Calculated properties

At the PBE level, AlHfTaO6 [P42nm] shows a cell volume V of 203.4 Å³ and a number of formula units Z of 2.
At the PET-OMat-S (machine-learned potential) level, fcc Cu shows a cell volume V (4 atoms) of 47.13 Å³ and a volume per atom of 11.78 Å³.
At the HSE06 level, Y2AuCu [Pmc21] shows a cell volume V (Z = 2) of 185.0 Å³.
At the MACE-MPA-0 (machine-learned potential) level, HfSiN2O [Cm] shows a cell volume V of 286.2 Å³ and a number of atoms in the cell of 20.
According to r²SCAN+rVV10, Th3In [Pm-3m] has a cell volume V (Z = 1) of 120.4 Å³.
At the SCAN+rVV10 level, MgSc2Cu [P4/mmm] shows a cell volume V (Z = 1) of 80.23 Å³ and a volume per atom of 20.06 Å³.
According to r²SCAN, Ru3Sn3As4 [Im-3m] has a cell volume V (Z = 4) of 729.2 Å³.
At the r²SCAN+rVV10 level, TiWB2 [Amm2] shows a cell volume V (Z = 2) of 81.49 Å³.